Calculated properties

Mn4InGaC2 [No. 187]
functional: DFT (r2SCAN)
volume: 12.1 Å³ per atom

La6MnGe2S14 [No. 143]
functional: DFT (r2SCAN)
electron effective mass in the ab plane: 2.0 m₀
c-axis electron effective mass: 0.82 m₀

C14H18O3 [No. 1]
functional: r2SCAN+rVV10
elastic stiffness C45: 0.3 GPa
elastic stiffness C46: -0.8 GPa
elastic stiffness C56: 2.6 GPa

NbVPd14 [No. 123]
functional: DFT (r2SCAN)
maximum spin moment within an atomic sphere: 1.38 Bohr magnetons

CaTaN2 [No. 166], double counting: following, bands: r2scan, kelvin: 600, wavelength: 633
functional: r2SCAN+DMFT at 600 K with no U on the anions
band gap in the paramagnetic state (DMFT optics): 0.0 eV
reflectance at a wavelength of 633 nm from dynamical mean-field theory: 37 %
α(633 nm) from DMFT: 32.9 per μm
DMFT optical conductivity integrated up to 0.5 eV, normalized to the band-structure value: 97 %
solar absorptivity of the planar metal surface from dynamical mean-field theory: 50 %
visible light transmittance of a 10 nm film (DMFT): 62 %

LaAlSe3 [No. 12]
functional: r2SCAN+rVV10
ΔHf: -1.64 eV/atom

Fe3Al2Si [No. 164]
functional: DFT-PBEsol
min. optical phonon freq. at Γ (imag. as negative): 214.8 cm⁻¹

1L-InSe/1L-PbI2
functional: HSE06 with r2SCAN's spin-orbit shift
calculated bandgap of PbI2: 2.54 eV
calculated bandgap of InSe: 2.39 eV